hexagonal Zr3CoAl3Sn2 [P-62m] by r2SCAN meta-GGA => Vzz(Zr) -2.81 ×10²¹ V/m², EFG asymmetry parameter η at the Zr site 0.30, magnitude of the Zr quadrupole coupling constant 11.9 MHz, highest ν_NQR(Zr) 3.52 MHz, Vzz(Co) 1.22 ×10²¹ V/m², EFG asymmetry parameter η at the Co site 0.00